Computed values

Task: estimate the rMS-RPBEl result for Nb2AlC [R-3m].
Answer: D(E) averaged from about 0.2 eV below to about 0.2 eV above EF 0.568 states/eV per atom and Fermi-surface average of vF 4.079 10⁵ m/s

Task: estimate the PBEsol result for Ag₅Cu₃ [No. 123].
Answer: D(E) averaged from about 0.2 eV below to about 0.2 eV above EF 0.279 states/eV per atom, polycrystalline shear modulus in the Voigt-Reuss-Hill approximation 34.54 GPa, E_Hill 95.35 GPa, elastic stiffness coefficient c11 180.6 GPa, elastic stiffness coefficient c12 97.01 GPa and elastic stiffness coefficient c13 124.1 GPa

Task: estimate the r2SCAN+SOC result for Ti₂NbMoC₄ [No. 166].
Answer: D(E) averaged from about 0.2 eV below to about 0.2 eV above EF 0.369 states/eV per atom

Q: What does LDA give for InSH [P-6m2]?
A: The D(E) averaged from about 0.2 eV below to about 0.2 eV above EF is 0.310 states/eV per atom and the Fermi-surface average of vF is 5.557 10⁵ m/s.